Computed values

With r²SCAN, we obtain for a neutral vacancy on the strontium sublattice in Nb2SrO6 (space group P2_1/c) (Sr-rich chemical potentials) a ΔM_net of 0.0 μ_B.
Calculations on a neutral vacancy on the hafnium sublattice in Hf2MgO5 (space group Cmcm) (Hf-rich chemical potentials) with r²SCAN yield a ΔM_net of 0.0 μ_B.